Calculated properties

| Compound | Symmetry | Method | Result |
|---|---|---|---|
| Y6Si3TeS2 | C2/m | r2SCAN | unit-cell volume (Z = 2) 587.9 Å³ |
| MnPt<sub>2</sub>Ni<sub>3</sub> | Pmmm | PBEsol | unit cell volume 74.02 Å³; number of formula units Z 1 |
| orthorhombic ZnSb | - | r²SCANh | unit cell volume 390.1 Å³; number of atoms in the cell 16 |
| BaSrPt<sub>2</sub>O<sub>6</sub> | P3m1 | PBEsol | unit cell volume 149.5 Å³; number of formula units Z 1 |
| IrNiGe | P6<sub>3</sub>/mmc | r2SCAN | cell volume V 80.23 Å³; number of atoms in the cell 6; volume per atom 13.37 Å³ |
| Zr3Rh2PdIn3 | P-62m | r2SCAN | volume of the unit cell 171.3 Å³; number of formula units Z 1 |
| NiCo2Se4 | C2/m | PET-OMat-S (machine-learned potential) | unit-cell volume 230.9 Å³; number of atoms in the cell 14 |
| SiH3Cl | Pmn21 | HSE06+D3 | unit cell volume 169.0 Å³; number of atoms in the cell 10 |
| sillenite-type Bi<sub>12</sub>TiO<sub>20</sub> | - | r2SCAN | unit cell volume (66 atoms) 1067 Å³ |
| CsNaFe<sub>2</sub>O<sub>4</sub> | C222<sub>1</sub> | r2SCAN | cell volume 529.6 Å³; number of formula units Z 4; volume per atom 16.55 Å³ |
| ZnS | P3m1 | HSE06 | conventional cell volume (Z = 22) 878.3 Å³ |
| NaCuO | I4/mmm | r²SCAN+U | unit cell volume 358.1 Å³; number of atoms in the cell 24 |
| Li<sub>4</sub>TeO<sub>5</sub> | P-1 | HSE06 | conventional cell volume 182.6 Å³; number of formula units Z 2 |
| CuPt-type Ga<sub>2</sub>AsSb | - | PBE | unit cell volume (hexagonal axes) 329.0 Å³; number of formula units Z 3 |
| YAu | Cmcm | HSE12 | cell volume V (Z = 4) 191.7 Å³ |
| Co3Ga3O8 | P4332 | r2SCAN | cell volume 564.5 Å³; number of atoms in the cell 56 |
| Ta4NiBeH | I222 | r2SCAN | cell volume 187.0 Å³; number of atoms in the cell 14; volume per atom 13.36 Å³ |
| Os | P6<sub>3</sub>/mmc | r²SCAN+D4 | unit cell volume 27.90 Å³; number of atoms in the cell 2 |
| Ir2Ni2GeSi | P3m1 | PET-OMat-S (machine-learned potential) | volume of the unit cell 78.39 Å³; number of atoms in the cell 6 |
| RbSc(SeO<sub>3</sub>)<sub>2</sub> | P6<sub>3</sub>mc | r2SCAN | cell volume V 335.6 Å³; number of formula units Z 2 |
| TlInPbBr2I2 | Cm | PBEsol | unit cell volume (Z = 2) 518.1 Å³ |
| CaAu<sub>4</sub>Ga<sub>2</sub>Sn | R-3m | r2SCAN | cell volume (hexagonal axes) 497.8 Å³; number of formula units Z 3 |
| Cs<sub>2</sub>Sb | Pnma | r²SCAN+rVV10 | unit-cell volume 1134 Å³; number of atoms in the cell 24 |
| CsNa<sub>3</sub>LiCa<sub>2</sub>Lu<sub>9</sub>O<sub>18</sub> | Cm | r2SCAN | cell volume V 1039 Å³; number of atoms in the cell 68 |